Calculated properties

DFT (r2SCAN) predicts that Y4Ga2O9 (P2_1/c) has a mean Bader charge (Y) of 2.26 e, a mean Bader charge (Ga) of 1.89 e and a mean Bader charge (O) of -1.42 e. DFT (r2SCAN) gives Na3Li3In2F12 garnet a nearest neighbours (Li–F) of 1.85 Å, a nearest neighbours (In–F) of 2.08 Å and a nearest neighbours (Na–F) of 2.41 Å. DFT (r2SCAN) predicts that Cs2Ac2SeS3 (Pm) has a lowest optical phonon at the zone centre (negative if imaginary) of 40.90 cm⁻¹, a mean electronic relative permittivity of 4.199 and a long-wavelength refractive index (mean over directions) of 2.049. DFT (r2SCAN) predicts that CaSn3 (P4mm) has a reflectance (450 nm) of 78 %, a reflectance (550 nm) of 81 %, a reflectance (633 nm) of 80 % and a reflectance (650 nm) of 80 %. DFT (r2SCAN) predicts that the (11-20) surface of TiCr3Al2 (P-3m1) has a work function of 4.71 eV. r2SCAN+rVV10 gives P-6m2 MoC(10-10) grown on R-3m Sr2NI(0001) (remark: this method failed a lab check: work of separation) a work of separation of 0.21 J/m². r2SCAN+U gives FrMnF3 (R-3m) a mean electron effective mass of 0.41 electron masses. r2SCAN+rVV10 shifted to the HSE06 gap predicts that C11H11ClN2O (P2_1) has a refractive index at long wavelengths of 1.83, an electronic permittivity of 3.34, a refractive index at 589 nm of 1.90, a birefringence at long wavelengths of 0.490, a birefringence at 589 nm of 0.610 and a Abbe number of 13. hybrid DFT (HSE06) gives SrBiCuSe3 (P2_1/m) a theoretical least direct gap of 1.59 eV, a theoretical band gap with spin-orbit coupling of 0.92 eV and a theoretical least direct gap with spin-orbit coupling of 0.95 eV. r2SCAN+SOC predicts that Co2AlB2 (P4/mbm) has an orbital moments (spins along c, Co) of 0.015 μB. r2SCAN+rVV10 gives ReS2O9Cl (P-1) a nearest neighbours (S–O) of 1.41 Å, a nearest neighbours (Re–O) of 1.67 Å and a nearest neighbours (Re–Cl) of 2.22 Å. hybrid DFT (HSE06) gives TiRh4Zn2Ge (P4/mmm) (+1% biaxial strain in the (001) plane) a density of states within about 0.2 eV of the Fermi level of 0.225 states/eV per atom, an energy relative to the unstrained cell of 2.582 meV/atom and a mean in-plane stress, positive in tension of 2.893 GPa. DFT (r2SCAN) gives Nb4FeSi (P4/mcc) a log moment slope with log volume of 2.56 and a hydrostatic bulk modulus of 187 GPa. DFT (r2SCAN) predicts that Y2MgRu5Si2 (P4/mbm) has a colour CIELAB (L*) of 72, a colour CIELAB (a*) of -1, a colour CIELAB (b*) of -1 and a colour CIELAB (C*) of 2. DFT (r2SCAN) predicts that NbMn2Pt (P4/mmm) has a states at the Fermi level per eV per atom of its element (Nb 4d) of 0.35, a states at the Fermi level per eV per atom of its element (Mn 3d) of 0.24 and a states at the Fermi level per eV per atom of its element (Pt 5d) of 0.13. WC gives the (001) face of KLiO (Cmce) (9.6 Å film) (remark: doubtful: it includes the strain energy of another functional's geometry) a surface energy of 0.93 J/m².